First-principles data

When Rh<sub>2</sub>Ta<sub>9</sub>S<sub>6</sub> in P-62m is calculated with DFT-r2SCAN, the shortest Ta–S bond length is 2.37 Å and the shortest Rh–Ta bond length is 2.57 Å.
When MgNbAu2 in P4/mmm is calculated with DFT-r2SCAN, the shortest Mg–Au bond length is 2.85 Å and the shortest Nb–Au bond length is 2.89 Å.
We ran DFT-r2SCAN on Hf<sub>4</sub>FeIr<sub>3</sub> in I4/mmm and found that its shortest Hf–Fe bond length is 2.80 Å and its shortest Hf–Ir bond length is 2.80 Å.
We ran r2SCAN+rVV10 on MnAl2Te4 in Pnma and found that its shortest Al–Te bond length is 2.60 Å and its shortest Mn–Te bond length is 2.83 Å.
We ran r2SCAN+rVV10 on Mg<sub>2</sub>PoS in I-42d and found that its shortest Mg–S bond length is 2.47 Å and its shortest Mg–Po bond length is 2.85 Å.
When Nb<sub>2</sub>W<sub>4</sub>Si<sub>5</sub> in Ibam is calculated with DFT-r2SCAN, the minimum Si–Si interatomic distance is 2.41 Å, the shortest W–Si bond length is 2.41 Å and the shortest Nb–Si bond length is 2.66 Å.
When SrAu2In4 in Cmmm is calculated with DFT-r2SCAN, the minimum Au–Au interatomic distance is 2.71 Å, the shortest Au–In bond length is 2.85 Å and the shortest Sr–Au bond length is 3.44 Å.
We ran DFT-r2SCAN on Ca<sub>2</sub>Au<sub>2</sub>Ge in C2/c and found that its shortest Au–Ge bond length is 2.68 Å and its shortest Ca–Au bond length is 3.07 Å.
We ran r2SCAN+U on YbV<sub>4</sub>O<sub>8</sub> in P2<sub>1</sub>/c and found that its shortest V–O bond length is 1.91 Å and its shortest Yb–O bond length is 2.29 Å.
We ran DFT-r2SCAN on YbPtGe in Pnma and found that its shortest Pt–Ge bond length is 2.54 Å and its shortest Yb–Pt bond length is 2.98 Å.
When ScZrRu in Cmcm is calculated with DFT-r2SCAN, the shortest Zr–Ru bond length is 2.62 Å and the shortest Sc–Ru bond length is 2.73 Å.
When LiCaCrF<sub>6</sub> in P-31c is calculated with r2SCAN+U, the shortest Cr–F bond length is 1.91 Å, the shortest Li–F bond length is 2.01 Å and the shortest Ca–F bond length is 2.27 Å.
We ran DFT-r2SCAN on Sr3Pt2Zn9 in Immm and found that its minimum Zn–Zn interatomic distance is 2.56 Å, its shortest Pt–Zn bond length is 2.58 Å and its shortest Sr–Zn bond length is 3.12 Å.
When ZnUF<sub>6</sub> in C2/m is calculated with r2SCAN+U, the shortest Zn–F bond length is 2.02 Å and the shortest U–F bond length is 2.19 Å.
When Na<sub>11</sub>Li<sub>5</sub>Ba<sub>14</sub>N<sub>6</sub> in F-43m is calculated with DFT-r2SCAN, the shortest Ba–N bond length is 2.46 Å, the shortest Li–N bond length is 2.61 Å, the minimum Li–Li interatomic distance is 3.41 Å, the shortest Na–Li bond length is 3.53 Å, the minimum Na–Na interatomic distance is 3.79 Å and the shortest Na–Ba bond length is 3.86 Å.
When Pd5Pt6Ga in Immm is calculated with DFT-r2SCAN, the shortest Pd–Pt bond length is 2.72 Å, the shortest Pt–Ga bond length is 2.73 Å and the minimum Pd–Pd interatomic distance is 2.75 Å.